Simulation summary

Formula & Space group & Case & Method & Remark & Result \\
\hline
Sr4Hf3O10 & I4/mmm & p-type conduction & HSE06 + SOC & - & absolute Seebeck coefficient S(T = 300 K) at doping level N = 1e+18 cm⁻³ 626 uV/K; absolute Seebeck coefficient S(T = 300 K) at doping level N = 1e+19 cm⁻³ 430 uV/K; absolute Seebeck coefficient S(T = 300 K) at doping level N = 1e+20 cm⁻³ 246 uV/K; absolute Seebeck coefficient S(T = 300 K) at doping level N = 1e+21 cm⁻³ 127 uV/K \\
BaCuScSe3 & Cmcm & bands: hse06, direction: fastest, kelvin: 300, field: 100, length: 50, mass: 0.4 & ensemble Monte Carlo (on r2SCAN's valleys corrected by HSE06, with an input set by hand) & with an input chosen by hand & peak drift velocity vp of electrons 0.83 10⁷ cm/s; electric field to reach 90% of the maximum electron drift velocity 140 kV/cm; field strength at which the electron drift velocity vd peaks 180 kV/cm; relative decrease in electron velocity between the peak-velocity field and twice that field 31 %; electron drift velocity vd at E = 100 kV/cm 0.57 10⁷ cm/s; ensemble-averaged electron energy at a field strength of 100 kV/cm 0.069 eV \\
La3Co2In7 & Cmmm & - & DFT-r2SCAN & - & average Bader volume of La 24.6 Å^3; average Bader volume of Co 18.5 Å^3; average Bader volume of In 27.5 Å^3 \\
Ti2Pd3 & Cmcm & - & DFT-r2SCAN & - & superconducting gap parameter Δ 0.034 meV; London penetration length 77 nm; coherence length 1300 nm; phonon-enhanced Sommerfeld coefficient 11 mJ/(K² mol of formula units); N_↑(EF) + N_↓(EF) 0.64 per eV per atom; ωp 3.0 eV \\
ThPN3 & Cmcm & - & DFT-r2SCAN & - & average Bader volume of Th 18.2 Å^3; average Bader volume of P 3.6 Å^3; average Bader volume of N 15.9 Å^3 \\
Ba2Rh3Sn5 & Ibam & - & DFT-r2SCAN & - & N(EF) 0.56 per eV per atom \\
orthorhombic CaSiN2 & - & - & rVV10 & - & E_f -1.30 eV per atom \\
K2EuF6 & Immm & at 300 K & DFT-r2SCAN & - & lattice thermal conductivity along the a axis within a single 100 nm grain 2.6 W/mK; single-grain lattice thermal conductivity κl (b axis, 100 nm grain) 1.4 W/mK; phonon thermal conductivity in the c direction inside one 100 nm grain 1.1 W/mK \\
Cs2Hg5 & C2/m & - & DFT-r2SCAN & - & ε2^inter(3 eV) 6.8; ε2^inter(5 eV) 3.2 \\
Rb2PtTeSe & Imm2 & - & r2SCAN+rVV10 & - & energy above hull (E_hull) 16 meV per atom; cohesion energy 3.58 eV per atom; volumetric mass density 6.03 g cm⁻³; ΔHf (incl. SOC) -0.964 eV per atom \\
CaCuZnSn2 & I-4m2 & - & DFT-r2SCAN & - & number of electrons in occupied 5p states per Sn atom 3.7; DOS-weighted average of E − EF over occupied Sn 5p states -2.97 eV \\
Tl2Te2Se3 & C2/m & - & r2SCAN+rVV10 & - & average interband contribution to Im(ε) in the 800–2500 nm range 4.1 \\
Pm-3m SmRh(110) on F-43m BAs(110) & - & - & r2SCAN+rVV10 & this method failed a lab check: work of separation & work of separation (WoS) 2.37 J m⁻² \\
breyite (CaSiO3) & P-1 & Li_Ca defect, site 2i at 0.41 0.77 0.35 & r2SCAN with HSE06 band edges & - & (0/-1) CTL above the VBM 1.61 eV; (0/-1) CTL below the CBM 4.98 eV \\
Ba2CrTaS6 & R-3m & - & DFT-r2SCAN & - & magnetic moment 0.00 μ_B/atom \\
C12H26Cl2N2O4Pd & P-1 & - & r2SCAN+rVV10 shifted to the HSE06 gap & - & long-wavelength refractive index 1.68; electronic dielectric constant 2.83; index of refraction at 589 nm 1.70; optical anisotropy Δn in the long-wavelength limit 0.093; optical birefringence at 589 nm 0.104; Abbe number (νd) 46 \\
Ba5SrCa2 & Cmcm & - & DFT-r2SCAN & - & ⟨q_Bader⟩(Ba) 0.40 e; ⟨q_Bader⟩(Sr) -0.08 e; ⟨q_Bader⟩(Ca) -0.96 e \\
Ho3Ag3Ga8 & Immm & - & DFT-r2SCAN & - & ⟨q_Bader⟩(Ho) 1.53 e; ⟨q_Bader⟩(Ag) -0.44 e; ⟨q_Bader⟩(Ga) -0.41 e \\
Mg3CdTe4 & P-4m2 & - & r2SCAN+rVV10 and r2SCAN & - & electron Fröhlich parameter αe 0.523; binding energy of the electron polaron 15 meV; polaron mass for electrons 0.20 mₑ; Fröhlich electron-phonon coupling parameter for holes 1.10; polaron binding energy Ep (holes) 33 meV \\
MgCdTe2 & P-4m2 & - & DFT-HSE06 & - & calculated electronic band gap 2.37 eV \\
Ca2MgMnSe4 & P2/m & - & DFT-r2SCAN & - & stiffness matrix element C46 1.7 GPa \\
Cs2NaGdAt6 & Fm-3m & - & r2SCAN+rVV10 & - & average on-site plus induced spin moment μs per Gd 7 μB \\
NaCl-type YTe & - & (1 0 0) face & DFT-r2SCAN & - & surface energy per unit area 0.30 J m⁻² \\
Tl2TbYS4 & P2/m & - & r2SCAN+rVV10 shifted to the HSE06 gap & 4f levels left out & calculated absorption onset relative to the band gap 1.21 eV; direct absorption edge (α = 10 μm⁻¹) 3.74 eV; 589 nm absorption coefficient due to k-conserving transitions 0.00 per μm; maximum theoretical PV efficiency for a 0.5-micrometer-thick absorber (direct absorption only) 1.4 % \\
Cs2CuCdCl6 & I4/mmm & - & r2SCAN+U+rVV10 & - & magnetic moment 0.00 μ_B/atom \\
CsSrCrCl6 & P312 & - & DFT-HSE06 & - & magnitude of the largest Cr magnetic moment within atomic spheres 2.78 μB \\
La2Zr2O7 & Fd-3m & Nb_Zr defect & DFT-HSE06 & - & (-2/-3) CTL above the VBM 5.05 eV; (-2/-3) CTL below the CBM 0.56 eV \\
BaIrP & Cmce & - & DFT-r2SCAN & - & unit-cell edge length a 10.01 Å; unit cell dimension b 7.712 Å; cell parameter along the c axis 7.708 Å; volumetric mass density 8.053 g cm⁻³; mean nearest-neighbour distance 2.618 Å; closest atom–atom distance 2.236 Å \\
Cr3Ge & Pm-3n & -4.5% biaxial strain in the (111) plane & DFT-HSE06 & - & atomic volume 10.9 Å3/atom \\
WMoO6 & P21/c & (1 0 0) face & r2SCAN+U & perhaps lowered by a distortion & surface energy per unit area 0.53 J m⁻² \\
Rb2PtI6 & Fm-3m & (1 1 1) face, against: TiO2 & HSE06, as a correction to r2SCAN+rVV10 & about 0.6 eV more on a face of like energy & surface ionisation energy calculated with HSE06 5.93 eV; surface electron affinity χ calculated with HSE06 4.96 eV \\
MgMoO4 & Cmcm & - & DFT-r2SCAN & - & electron effective mass along [100] 4.9 mₑ; b-axis electron effective mass 5.4 mₑ; me*[001] 11 mₑ \\